{"compound": "In3Sr7N2", "space_group": "Cmmm, no. 65", "method": "r2SCAN", "minimum strontium–nitrogen bond distance d_min [Å]": 2.48, "nearest-neighbour In–In distance [Å]": 3.28, "minimum strontium–indium bond distance d_min [Å]": 3.53}
{"compound": "ZnNiLa2C", "space_group": "P4/mmm, no. 123", "method": "PBEsol", "bulk modulus K [GPa]": 88}